Calculated properties

K3CePu2Se6 [C2/m] / r2SCAN+rVV10 / valence-band separation E_v1 − E_v2 within the VBM spin channel: 0.40 eV / depth of the opposite-spin valence-band top below the VBM: 1.65 eV
cubic Hf3N4 [I-43d, cubic] / DFT-r2SCAN / one-dimensional rms displacement of Hf atoms at 298 K: 0.057 Å / one-dimensional rms displacement of N atoms at 298 K: 0.063 Å
VFe4Ge [C2/m, monoclinic] / DFT-r2SCAN / magnetisation μ_0M: 1.30 T / spin polarization P at the Fermi energy: -27 %
magnesite (MgCO3) / DFT-r2SCAN / C–O nearest-neighbor distance: 1.28 Å / Mg–O nearest-neighbor distance: 2.10 Å
KPbScBr6 [P-31c, trigonal] / r2SCAN+rVV10 / calculated band gap: 3.42 eV
PmSmHo2N4 [P2/m, monoclinic] / DFT-r2SCAN / energy separation between the two highest valence bands: 0.00 eV
NiSc7Br12 [R-3, rhombohedral], (10-10) surface, Br termination above Br, Br, Sc, Br, Sc, Br, ScBr and NiSc, from the bulk band edges / r2SCAN+rVV10 / VBM depth below vacuum: 3.98 eV
ZrIBr2 [Ama2, orthorhombic] / r2SCAN+rVV10 shifted to the HSE06 gap / high-frequency relative permittivity: 12.8 / long-wavelength Δn: 3.284 / optical birefringence at 589 nm: 1.922 / photon energy at which the direct absorption coefficient reaches 1 μm⁻¹: 0.95 eV / calculated blueshift of the absorption onset from the bandgap: 0.23 eV